Calculated properties

Calculations on the (310) surface of LuMn2Al4 (I4/mmm) with DFT-r2SCAN yield an E_surf of 1.57 J/m^2.
With DFT-r2SCAN, we obtain for a CoNi6N(0001) slab (R-3) an E_surf of 2.00 J/m^2.
With DFT-r2SCAN, we obtain for the (110) surface of LiZn2Be2AlS6 (Pna21) an E_surf of 0.42 J/m^2.
Calculations on the (100) surface of FeSe2 (Pa-3) (no spin) with r²SCAN+rVV10 yield an E_surf of 1.20 J/m^2.
With DFT-r2SCAN, we obtain for the (111) facet of potassium dititanate (K2Ti2O5) (C2/m) an E_surf of 0.55 J/m^2.
With r²SCAN+rVV10, we obtain for a TeSe2(001) slab (C2/m) (top layer half a layer of Te, then Se) an E_surf of 0.22 J/m^2.
With DFT-r2SCAN, we obtain for a PrAsSe(100) slab (P4/nmm) (top layer half a layer of PrAsSe, then PrAsSe) an E_surf of 0.88 J/m^2.
Calculations on a MnNi2CdSb2(211) slab (I-42d) with DFT-r2SCAN yield an E_surf of 1.14 J/m^2.
With DFT-r2SCAN, we obtain for a Fe5Sn2B(211) slab (I4/mcm) an E_surf of 0.90 J/m^2.
Calculations on a TiMoGeSi3(102) slab (P4mm) with DFT-r2SCAN yield an E_surf of 1.79 J/m^2.
With r²SCAN+U, we obtain for the (0001) surface of NiTiTeO6 (P-31c) (remark: may be polar) an E_surf of 1.73 J/m^2.
Calculations on an Ag2CdSnSeS3(11-2) slab (Cm) with DFT-r2SCAN yield an E_surf of 0.43 J/m^2.
With DFT-r2SCAN, we obtain for a TiAg4(100) slab (I4/m) (thickness t = 16.1 Å) an E_surf of 1.63 J/m^2.
With DFT-r2SCAN, we obtain for a LiHf2Co2CuSn2(10-11) slab (R3m) (nonmagnetic calculation) (remark: may be polar) an E_surf of 1.61 J/m^2.
Calculations on a La2Ni2Ag(041) slab (Cmmm) (nonmagnetic calculation) with r²SCAN+rVV10 yield an E_surf of 1.06 J/m^2.
With DFT-r2SCAN, we obtain for a hcp scandium(10-12) slab an E_surf of 1.31 J/m^2.
Calculations on a MgZnCoF6(10-10) slab (P-31c) (top layer ZnCoF4, then Mg2F4) with r²SCAN+U yield an E_surf of 0.92 J/m^2.
Calculations on a SC16 gallium(III) arsenide(100) slab with r²SCAN+rVV10 yield an E_surf of 0.72 J/m^2. In the lab, GaAs (zinc-blende, F-43m) shows a surface energy of 0.86 J/m² ((110) face).
Calculations on a ZnI2Cl(11-1) slab (C2) with DFT-r2SCAN yield an E_surf of 0.13 J/m^2.
Calculations on a Li3In3Sn5(212) slab (P-42m) with r²SCAN+rVV10 yield an E_surf of 0.67 J/m^2.
Calculations on a MnZrF6·5H2O(010) slab (C2) with r²SCAN+U+rVV10 yield an E_surf of 0.43 J/m^2.
Calculations on a CuAl2-type Ta2Ni(312) slab (nonmagnetic calculation) with DFT-r2SCAN yield an E_surf of 2.93 J/m^2.
With r²SCAN+rVV10, we obtain for the (310) surface of TiBi4 (P4/mcc) an E_surf of 0.43 J/m^2.
With DFT-r2SCAN, we obtain for a Fe2Ir3Zn(110) slab (P4/mmm) (thickness t = 7.6 Å) (remark: doubtful: it includes the strain energy of another functional's geometry) an E_surf of 2.36 J/m^2.
Calculations on the (001) facet of lutetium(III) telluride (Lu2Te3) (Fddd) (thickness t = 18.9 Å) with DFT-HSE06 yield an E_surf of 0.36 J/m^2.
Calculations on a MgNi2Ga(110) slab (P4/mmm) (thickness t = 8.3 Å) with DFT-PBEsol yield an E_surf of 1.31 J/m^2.
Calculations on a TiPtAu(101) slab (P4/nmm) (thickness t = 9.3 Å) with DFT-PBEsol yield an E_surf of 2.37 J/m^2.
With r²SCAN+U+rVV10, we obtain for the (21-30) facet of rubidium nickel tribromide (RbNiBr3) (P63/mmc) (top layer half a layer of Br, then Br (out of RbBr), Rb (out of RbBr), half a layer of Br, 2 Ni, 2 Br, RbBr, RbBr, 2 Br and 2 Ni) an E_surf of 0.25 J/m^2.
With DFT-r2SCAN, we obtain for the (001) surface of Mg3Ga3Al (Imm2) an E_surf of 0.78 J/m^2.
Calculations on a Ni3Ga2As(031) slab (Pnma) (nonmagnetic calculation) with DFT-PBEsol yield an E_surf of 1.43 J/m^2.
Calculations on the (100) surface of Cs2BeTi3O8 (P21) with DFT-r2SCAN (remark: perhaps lowered by a distortion) yield an E_surf of 0.48 J/m^2.
Calculations on a KBaHgSb(110) slab (F-43m) (thickness t = 11.6 Å) with DFT-PBEsol yield an E_surf of 0.36 J/m^2.